We ran DFT-HSE06 on RhPt5 (Cmmm) and found that its volume of the conventional unit cell (Z = 2) is 178.4 Å³.
We ran DFT-HSE06 on MgNi2Ga (Fm-3m) and found that its volume of the conventional unit cell (16 atoms) is 201.9 Å³.
We ran vdW-DF-C09 on Mg4Ta2Pd3Pt3 (P4/mmm) and found that its volume of the conventional unit cell is 187.7 Å³ and its number of formula units Z is 1.
We ran DFT-r2SCAN on NiPt2Cu (P4/mmm) and found that its volume of the conventional unit cell is 53.20 Å³, its number of atoms in the cell is 4 and its volume per atom is 13.30 Å³.
We ran DFT-HSE06 on PbHgZn2Se4 (P3m1) and found that its volume of the conventional unit cell (Z = 1) is 226.0 Å³.
We ran DFT-r2SCAN on Pd8Ge2P (C2/m) and found that its volume of the conventional unit cell (22 atoms) is 326.9 Å³.
We ran rVV10 on TlCuS (P4/nmm) and found that its volume of the conventional unit cell is 129.5 Å³, its number of formula units Z is 2 and its volume per atom is 21.58 Å³.
When Ba2TiSnO6 (Pmm2) is calculated with DFT-PBE, the volume of the conventional unit cell (10 atoms) is 140.0 Å³.
When 2H-CuAlO2 is calculated with CHGNet 0.3.0 (machine-learned potential), the volume of the conventional unit cell (Z = 2) is 81.67 Å³.
We ran PET-OMat-S (machine-learned potential) on TaMo2N3 (P-6m2) and found that its volume of the conventional unit cell (12 atoms) is 124.0 Å³.
When Sc2CoZn (Cmcm) is calculated with DFT-r2SCAN, the volume of the conventional unit cell is 274.4 Å³ and the number of formula units Z is 4.
We ran DFT-PBEsol on ScAlGaN3 (P3m1) and found that its volume of the conventional unit cell is 57.92 Å³ and its number of formula units Z is 1.
When Sr2CdGe2O7 (C2/c) is calculated with DFT-r2SCAN, the volume of the conventional unit cell (Z = 4) is 679.2 Å³.
We ran DFT-PBEsol on Mn6Pd5Ni (Immm) (remark: not the ground state) and found that its volume of the conventional unit cell (Z = 2) is 336.3 Å³.
We ran r2SCAN+rVV10 on SrIrSi (P4/nmm) and found that its volume of the conventional unit cell (Z = 2) is 144.3 Å³.
When hexagonal close-packed Mg is calculated with PET-OMat-S (machine-learned potential), the volume of the conventional unit cell is 45.35 Å³ and the number of atoms in the cell is 2.
When hexagonal GeSb4Te7 (P-3m1) is calculated with DFT (LDA), the volume of the conventional unit cell is 363.6 Å³, the number of formula units Z is 1 and the volume per atom is 30.30 Å³.
When C18H13N3O (P-1) is calculated with r2SCAN+rVV10, the volume of the conventional unit cell is 659.4 Å³ and the number of atoms in the cell is 70.
We ran DFT-r2SCAN on HfN (F-43m) and found that its volume of the conventional unit cell (Z = 4) is 116.3 Å³.
When InAl2Sb2As (Imm2) is calculated with DFT-r2SCAN, the volume of the conventional unit cell (Z = 2) is 347.5 Å³.
We ran PET-OMAD-S (machine-learned potential) on Hf2NbTa2C5 (Imm2) and found that its volume of the conventional unit cell is 228.3 Å³, its number of formula units Z is 2 and its volume per atom is 11.42 Å³.
We ran PBE+D3(BJ) on Y3InS3Se3 (R3m) and found that its volume of the conventional unit cell (hexagonal axes, 30 atoms) is 765.3 Å³.
We ran HISS on HfRhAgSn (F-43m) and found that its volume of the conventional unit cell (Z = 4) is 282.6 Å³.
When NaCu2UI8 (P-1) is calculated with r2SCAN+U, the volume of the conventional unit cell (12 atoms) is 472.2 Å³.